Computed values

We ran GFN1-xTB (tight binding) on Ge₁₁C₅ (space group P3m1) and found that its unit cell volume (16 atoms) is 294.1 Å³ and its volume per atom is 18.38 Å³. We ran r²SCAN on Pu₄BiAs₃ (space group Pm3̄m) and found that its cell volume (8 atoms) is 223.6 Å³ and its volume per atom is 27.95 Å³. When SrTiO3 (space group R3c) is calculated with r²SCAN, the volume of the conventional unit cell (hexagonal axes, Z = 6) is 358.8 Å³. We ran HSE on zinc pyroarsenate (space group C2/m) and found that its conventional cell volume (Z = 2) is 263.7 Å³ and its volume per atom is 11.99 Å³. When ScSb₃SeTe₅ (space group Pm) is calculated with PET-OMat-S+D3(BJ) (machine-learned potential), the volume of the unit cell (Z = 1) is 302.7 Å³ and the volume per atom is 30.27 Å³. We ran PET-OMat-S+D3(BJ) (machine-learned potential) on K2MgSnF6 (space group C2/m) and found that its unit cell volume (Z = 2) is 313.5 Å³. We ran GGA-PBEsol on SnZnGe₂N₄ (space group Cm) and found that its cell volume is 213.3 Å³ and its number of atoms in the cell is 16. When CrMn₂Si (space group Fm3̄m) is calculated with DFT-LDA, the conventional cell volume (Z = 4) is 166.7 Å³. When YScPtPd (space group F4̄3m) is calculated with vdW-DF2, the unit-cell volume (16 atoms) is 339.4 Å³. When Li₄NpO₅ (space group I4/m) is calculated with r²SCAN, the cell volume V (20 atoms) is 195.6 Å³ and the volume per atom is 9.780 Å³. We ran r²SCAN on MgZrFe₄ (space group F4̄3m) and found that its volume of the conventional unit cell is 346.8 Å³ and its number of atoms in the cell is 24. When MnCoNiAl (space group F4̄3m) is calculated with HSE, the conventional cell volume (16 atoms) is 193.9 Å³ and the volume per atom is 12.12 Å³. When TiSi₃O₈ (space group C2/m) is calculated with rigid-ion Morse (force field), the unit cell volume is 212.4 Å³ and the number of formula units Z is 2. When Ti₈MoWIr₆ (space group I4/mmm) is calculated with vdW-DF3-opt1, the volume of the unit cell (32 atoms) is 476.4 Å³. We ran PET-OMat-S (machine-learned potential) on YRhZn₂Cd₂ (space group Imm2) and found that its unit cell volume is 221.7 Å³ and its number of atoms in the cell is 12. We ran SevenNet-0+D3(BJ) (machine-learned potential) on Li2AgF3 (space group C2/m) and found that its volume of the conventional unit cell (24 atoms) is 257.1 Å³ and its volume per atom is 10.71 Å³.